Calculated properties

NiGeF6 (No. 148), T/K = 300 | r2SCAN+U | wavenumber below which modes carry 50% of the heat in a polycrystal with 100 nm grains 80 cm⁻¹ | wavenumber below which modes carry 90% of the heat in a polycrystal with 100 nm grains 192 cm⁻¹